Computed values

## Rb₂Hg₂Te₂Se (space group C2/m)
r²SCAN+rVV10 results
electron m* (∥ b): 0.16 m_0
m_e* at 5° from the (100) plane normal: 0.26 m_0
electron effective mass at 5° from the c axis: 2.8 m_0

## C₃₄H₂₀N₂O₈ (space group P1̄)
r²SCAN+rVV10 results
effective mass m_n* for electrons 5° away from [110]: 10 m_0
effective mass m_n* for electrons 6° away from [11̄0]: 13 m_0

## Sr₂CaTi₃O₉ (space group P4/mmm)
DFT (r2SCAN) results
effective mass of conduction electrons within the a–b plane: 0.67 m_0
c-axis electron effective mass: 0.73 m_0

## CsAg₅Te₃ (space group P4₂/mnm)
r²SCAN+rVV10 results
effective mass of conduction electrons within the a–b plane: 0.23 m_0
c-axis electron effective mass: 0.59 m_0

## CaMg₂MoN₄ (space group Pmn2₁)
DFT (r2SCAN) results
electron effective mass along [100]: 1.5 m_0
c-axis electron effective mass: 1.9 m_0
electron m* (∥ b): 10 m_0

## Zr₃Pd₄Bi₄ (space group I4̄2m)
DFT (r2SCAN) results
effective mass of conduction electrons within the a–b plane: 0.23 m_0
c-axis electron effective mass: 0.94 m_0

## GdCl₃ (space group Cmcm)
r²SCAN+rVV10 results
electron effective mass along [100]: 32 m_0

## FrAcSe₂ (space group R3̄m)
r²SCAN+rVV10 results
effective mass of conduction electrons within the a–b plane: 0.49 m_0
c-axis electron effective mass: 0.57 m_0

## C₃₇H₂₈O₄ (space group I4̄)
r²SCAN+rVV10 results
effective mass of conduction electrons within the a–b plane: 12 m_0
c-axis electron effective mass: 8.9 m_0

## CsZnVP₆O₁₈ (space group P1)
r²SCAN+U results
electron effective mass along [100]: 11 m_0

## C₁₂H₁₆O₂ (space group P1̄)
r²SCAN+rVV10 results
m_e* at 2° from b: 1.8 m_0
m_e* at 3° from the (100) plane normal: 4.2 m_0
electron effective mass in a direction tilted 5 degrees from the perpendicular to the ab plane: 19 m_0

## Er₂CuB₄O₁₀ (space group P2₁/c)
DFT (r2SCAN) results
effective mass m_n* for electrons 17° away from [101]: 11 m_0
electron m* (∥ b): 22 m_0
effective mass m_n* for electrons 20° away from [101̄]: 26 m_0

## AgCuHgF₆ (space group P4₂nm)
DFT (r2SCAN) results
effective mass of conduction electrons within the a–b plane: 1.4 m_0
c-axis electron effective mass: 11 m_0

## K₆PbF₈ (space group R3̄)
DFT (r2SCAN) results
effective mass of conduction electrons within the a–b plane: 1.3 m_0
c-axis electron effective mass: 2.9 m_0

## RaSe₃ (space group P4̄2₁m)
r²SCAN+rVV10 results
effective mass of conduction electrons within the a–b plane: 0.47 m_0
c-axis electron effective mass: 0.72 m_0

## K3Ba2US6 (space group C2/m)
r²SCAN+rVV10 results
electron m* (∥ b): 6.1 m_0
electron effective mass along [100]: 9.7 m_0

## TlWSbO₆ (space group Ima2)
DFT (r2SCAN) results
electron m* (∥ b): 1.7 m_0
c-axis electron effective mass: 2.5 m_0
electron effective mass along [100]: 3.1 m_0

## Cs₃Ge₂BO₇ (space group C2/c)
DFT (r2SCAN) results
electron effective mass at 6° from the c axis: 0.41 m_0
electron m* (∥ b): 0.45 m_0
m_e* at 6° from the (100) plane normal: 0.46 m_0

## BaFe₂(P₂O₇)₂ (space group C2/c)
r²SCAN+U results
c-axis electron effective mass: 2.8 m_0

## C12H13BrO2 (space group C2)
r²SCAN+rVV10 results
electron m* (∥ b): 1.8 m_0
electron effective mass along [100]: 2.8 m_0

## SnTe₂Se₆ (space group C2/m)
r²SCAN+rVV10 results
electron m* (∥ b): 0.19 m_0
effective mass m_n* for electrons 22° away from [101]: 0.24 m_0
effective mass m_n* for electrons 19° away from [101̄]: 0.42 m_0

## Na₂Er₂O(BO₃)₂ (space group P2₁/c)
DFT (r2SCAN) results
electron m* (∥ b): 0.56 m_0
electron effective mass in a direction tilted 8 degrees from the perpendicular to the ab plane: 0.57 m_0
m_e* at 8° from a: 0.61 m_0

## In₂Se₅ (space group Cc)
r²SCAN+rVV10 results
electron m* (∥ b): 0.22 m_0
effective mass m_n* for electrons 12° away from [101̄]: 0.41 m_0
m_e* at 30° from the (100) plane normal: 0.61 m_0

## ZnTi₂Sn₂O₇ (space group C2/c)
r²SCAN+rVV10 results
effective mass m_n* for electrons 6° away from [101]: 0.80 m_0
electron m* (∥ b): 0.95 m_0
effective mass m_n* for electrons 5° away from [101̄]: 1.5 m_0

## SrLaNiRuO₆ (space group Pc)
r²SCAN+U results
electron effective mass at 5° from the c axis: 3.6 m_0
m_e* at 5° from the (100) plane normal: 3.9 m_0

## SrCaMnTiO6 (space group P21)
r²SCAN+U results
c-axis electron effective mass: 0.38 m_0
electron effective mass along [100]: 0.74 m_0
electron m* (∥ b): 0.74 m_0

## KThBr₅ (space group Cmcm)
r²SCAN+rVV10 results
c-axis electron effective mass: 12 m_0

## CeCr(BO3)2 (space group R-3)
r²SCAN+U results
effective mass of conduction electrons within the a–b plane: 3.3 m_0
c-axis electron effective mass: 4.6 m_0

## Sr₂BiInO₆ (space group P2₁/c)
DFT (r2SCAN) results
electron m* (∥ b): 0.45 m_0
electron effective mass in a direction tilted 3 degrees from the perpendicular to the ab plane: 0.55 m_0
m_e* at 3° from a: 0.64 m_0

## Cs₂RbTlBi₂ (space group Ibam)
r²SCAN+rVV10 results
c-axis electron effective mass: 0.11 m_0
electron effective mass along [100]: 0.11 m_0
electron m* (∥ b): 0.17 m_0

## Na₂MgCdCl₆ (space group R3)
DFT (r2SCAN) results
effective mass of conduction electrons within the a–b plane: 0.58 m_0
c-axis electron effective mass: 0.47 m_0

## C12H11FO4S (space group P-1)
r²SCAN+rVV10 results
m_e* at 23° from a: 2.1 m_0
electron effective mass at 14° from the c axis: 4.5 m_0
effective electron mass at 9° to the b* axis: 5.9 m_0